[r2SCAN] monoclinic F7 Sn1 Y1 [P2₁] (remark: signs depend on the cell's orientation): electro-optical coefficient r63 = 0.06 pm/V, electro-optical coefficient r41 = 0.02 pm/V
[r2SCAN and r2SCAN+rVV10] orthorhombic Be1 Te2 Zn1 [Pmc2₁] (remark: signs depend on the cell's orientation): electro-optical coefficient r33 = -2.22 pm/V, electro-optical coefficient r23 = 1.03 pm/V, electro-optical coefficient r51 = 0.83 pm/V, electro-optical coefficient r42 = 0.82 pm/V, electro-optical coefficient r13 = 0.74 pm/V
[r2SCAN and r2SCAN+rVV10] monoclinic C₈H₄O₄Sn [C2] (remark: signs depend on the cell's orientation): electro-optical coefficient r61 = 3.07 pm/V, electro-optical coefficient r41 = -1.89 pm/V, electro-optical coefficient r12 = 1.08 pm/V, electro-optical coefficient r52 = -1.07 pm/V, electro-optical coefficient r32 = -0.63 pm/V, electro-optical coefficient r43 = -0.56 pm/V
[r2SCAN and r2SCAN+rVV10] W2MoS6 [P-6m2] (remark: signs depend on the cell's orientation): electro-optical coefficient r22 = 0.28 pm/V